{"formula": "SrAuNiBiSb", "sg": "P4/nmm", "xc": "LDA", "density of states within about 0.2 eV of the Fermi level [states/eV per atom]": 0.386}
{"formula": "film of Ta (110) on TiO₂ (001) (anatase type)", "xc": "r2SCAN+rVV10", "spacing [Å]": 1.17}
{"formula": "La₂MgO₂Se₂", "sg": "P4̄m2", "xc": "r²SCAN", "mean Bader basin volume (La) [Å³]": 19.9, "mean Bader basin volume (Mg) [Å³]": 6.9, "mean Bader basin volume (O) [Å³]": 13.2, "mean Bader basin volume (Se) [Å³]": 39.9}
{"formula": "MoNi₅Zn₄", "sg": "P4/mmm", "xc": "r²SCAN", "mean Bader charge (Mo) [e]": 0.50, "mean Bader charge (Ni) [e]": -0.28, "mean Bader charge (Zn) [e]": 0.22}